Computed values

r2SCAN run on Ni₄Cu₃ in I4/mmm, no. 139, -1.5% biaxial strain in the (001) plane finished: strain along the (001) plane normal = 1.926 %
HSE06 run on MgHgZn₂Se₄ in P4̄m2, no. 115, -1.5% biaxial strain in the (001) plane finished: strain along the (001) plane normal = 1.860 %
r2SCAN run on BaAgGa3 in I4mm, +0.8% biaxial strain in the (001) plane finished: strain along the (001) plane normal = -0.735 %
r2SCAN run on Ta3Nb2Rh in P4/mmm, -1.5% biaxial strain in the (001) plane finished: strain along the (001) plane normal = 1.634 %